Calculated properties

With r²SCAN, harmonic, at constant volume, we obtain for TiTa2C2 [C2/c] a C_V(298 K) from r2SCAN harmonic phonons of 93.5 J/(mol K).
With r²SCAN, we obtain for Mn2O4SeSr2 [Pnma] a vibrational entropy at 50 K of 22.5 J/(mol K), a vibrational entropy at 100 K of 71.1 J/(mol K), a vibrational entropy at 200 K of 157.5 J/(mol K), a vibrational entropy at 298 K of 225.0 J/(mol K), a vibrational entropy at 600 K of 365.4 J/(mol K) and a vibrational entropy at 1000 K of 476.1 J/(mol K).